DFT results

In4Al2AsBi5 (space group P3m1, No. 156) by PBEsol -> volume of the conventional unit cell (12 atoms) 410.8 Å³
ordered CdSe0.75S0.25 (space group P-43m, No. 215) by Stillinger-Weber (force field) -> cell volume V (8 atoms) 215.6 Å³
ordered Ga0.5Al0.5Sb (space group R3m, No. 160) by LDA -> unit cell volume (hexagonal axes, 12 atoms) 337.1 Å³
BiSc(BO3)2 (space group R32, No. 155) by HSE06 -> cell volume (hexagonal axes, Z = 3) 346.2 Å³
Co2Pt2Ni3 (space group C2/m, No. 12) by r²SCAN -> unit cell volume (Z = 2) 170.1 Å³
Li2SrSnTe4 (space group I-42m) by r²SCANh -> conventional cell volume 515.5 Å³, number of atoms in the cell 16, volume per atom 32.22 Å³
Pb2OSe (space group P4/nmm, No. 129) by SevenNet-0 (machine-learned potential) -> unit cell volume (Z = 2) 201.8 Å³, volume per atom 25.23 Å³
iron palladium (FePd) (space group Pm-3m, No. 221) by PBEsol (remark: not the ground state) -> volume of the unit cell 27.03 Å³, number of atoms in the cell 2